Computed values

At the r²SCAN level, the Cu-In compound CuIn2 in No. 123 shows a net moment per formula unit of 0.00 μB.
According to r2SCAN+rVV10, BAsSe3 in No. 14 has a net moment of 0.00 μB/formula unit.
According to BEEF-vdW, the magnesium cobalt gold boride MgCoAu2B in No. 123 (remark: another spin order may be lower) has a net magnetic moment of 1.09 μB/formula unit.
According to r²SCAN, the Hf-Zr-Ti compound HfZrTi4 in No. 183 (remark: the magnetic order is undecided) has a magnetic moment of 0.42 μB/formula unit.
According to SCAN+rVV10, ScAgCu2F8 in I-4 (remark: another spin order may be lower) has a total spin moment per formula unit of 2.00 μB.
According to r²SCAN, the magnesium iron cobalt phosphide MgFeCoP2 in No. 119 has a magnetic moment per formula unit of 0.00 μB.
At the LDA level, the Y-Co-In compound YCo2In in No. 194 (remark: another spin order may be lower) shows a net magnetic moment of 1.47 μB/formula unit.
According to r2SCAN+rVV10, P5Te in No. 12 has a magnetic moment of 0.00 μB per formula unit.
According to PBEsol+SOC, the magnesium cobalt germanide Mg2Co2Ge in No. 127 (remark: doubtful) has a total spin moment of 0.20 μB per formula unit.
At the r²SCAN level, the lanthanum zirconium nitride La4ZrN4 in No. 164 shows a net moment of 0.00 μB/formula unit.
At the r²SCAN level, CrV2O4 in P1 (remark: the magnetic order is undecided) shows a net magnetic moment of 2.00 μB/formula unit.
According to r²SCAN, the copper nickel fluoride CuNiF8 in No. 15 has a total spin moment per formula unit of 0.00 μB.